Q: What does r2SCAN+U give for Ca2TiVO6 [P21/c, No. 14]?
A: The Curie point Tc is 25 K, the mean-field ordering temperature is 37 K, the Curie–Weiss θ is 37 K, the magnon bandwidth is 49 meV, the spin-wave exchange stiffness D is 59 meV Å² and the A_exch is 0.22 pJ/m.

Q: What does r²SCAN give for CoMnS4 [P21/c, No. 14]?
A: The Curie point Tc is 391 K, the mean-field ordering temperature is 500 K, the Curie–Weiss θ is -271 K and the magnon bandwidth is 386 meV.

Task: estimate the r2SCAN+U result for LiMnFeF6 [P321, No. 150].
Answer: Curie point Tc 224 K, mean-field ordering temperature 322 K, Curie–Weiss θ -361 K and magnon bandwidth 35 meV
When it is measured, the Curie temperature is 112.7 K (β, ferrimagnet; ordering of 2d sublattice, 1a Fe unsplit to 4.2 K, Mössbauer spectroscopy).

Q: What does r2SCAN+U+rVV10 give for MnF5 [Pbcm]?
A: The Curie point Tc is 19 K, the mean-field ordering temperature is 26 K, the Curie–Weiss θ is 26 K, the magnon bandwidth is 15 meV, the spin-wave exchange stiffness D is 19 meV Å² and the A_exch is 0.21 pJ/m.